Calculated properties

| formula | symmetry | method | result |
|---|---|---|---|
| ZrSSe | P3m1 | MACE-MPA-0+D3(BJ) (machine-learned potential) | unit cell volume 70.06 Å³; number of formula units Z 1 |
| NiCo2Ir2ZnGa2 | P4mm | MACE-MPA-0 (machine-learned potential) | unit cell volume (8 atoms) 102.3 Å³ |
| D019 ZrNi3 | P63/mmc | DFT-PBEsol | unit cell volume (Z = 2) 101.0 Å³ |
| monoclinic Bi16Al31NiSb16 | C2 | r2SCAN+rVV10 | unit cell volume 3878 Å³; number of atoms in the cell 128 |
| triclinic K4PdP2O8 | P-1 | r2SCAN+rVV10 | unit cell volume 240.2 Å³; number of formula units Z 1; volume per atom 16.01 Å³ |
| tetragonal MgPb4Te2SSe2 | I4mm | PET-OMat-S (machine-learned potential) | unit cell volume 613.1 Å³; number of formula units Z 2 |
| trigonal GaScN2 | P3m1 | PET-OMat-S (machine-learned potential) | unit cell volume 105.6 Å³; number of atoms in the cell 8 |
| hexagonal MnO | P6_3mc | DFT-PBEsol | unit cell volume (8 atoms) 106.4 Å³ |
| orthorhombic RuRbIO6 | Imma | DFT-r2SCAN | unit cell volume 518.8 Å³; number of formula units Z 4 |
| CO2 phase III | - | MACE-MPA-0+D3(BJ) (machine-learned potential) | unit cell volume 202.1 Å³; number of formula units Z 4 |
| La2Ru3CoAl4 | P-4m2 | DFT-r2SCAN | unit cell volume 187.6 Å³; number of atoms in the cell 10 |
| orthorhombic PdCa2H4 | Imm2 | DFT-r2SCAN | unit cell volume (14 atoms) 189.6 Å³ |
| orthorhombic Xe | Fmmm | DFT (LDA) | unit cell volume 438.9 Å³; number of atoms in the cell 8 |
| tetragonal Pt3PdS4 | P4_2/m | DFT-HSE06 | unit cell volume 274.6 Å³; number of atoms in the cell 16; volume per atom 17.16 Å³ |
| monoclinic Bi3In2Au6Sb | Pm | DFT-r2SCAN | unit cell volume 292.0 Å³; number of formula units Z 1; volume per atom 24.33 Å³ |
| K2CrO4 | Pnma | DFT-r2SCAN | unit cell volume (Z = 4) 461.7 Å³ |
| orthorhombic TaCu3Se2S2 | Cmm2 | PET-MAD-S 1.6 (machine-learned potential) | unit cell volume (16 atoms) 348.2 Å³ |
| trigonal Ta2CSe | P3m1 | DFT-r2SCAN | unit cell volume (8 atoms) 129.4 Å³; volume per atom 16.18 Å³ |
| Cd2Zn3S3Se2 | Imm2 | DFT-r2SCAN | unit cell volume 460.7 Å³; number of formula units Z 2 |
| hexagonal Ga3PdAgRhY3 | P-6 | DFT-PBEsol | unit cell volume (Z = 1) 173.7 Å³ |
| HfCuSiP | P4/nmm | GAM | unit cell volume 110.5 Å³; number of atoms in the cell 8 |
| orthorhombic IrTi3N | Cmcm | DFT-r2SCAN | unit cell volume (Z = 4) 268.6 Å³; volume per atom 13.43 Å³ |
| CdSnO2 | P4mm | DFT (LDA) | unit cell volume (Z = 1) 64.43 Å³; volume per atom 16.11 Å³ |
| Ta4As5P3 | P1 | MACE-MPA-0 (machine-learned potential) | unit cell volume 207.7 Å³; number of formula units Z 1 |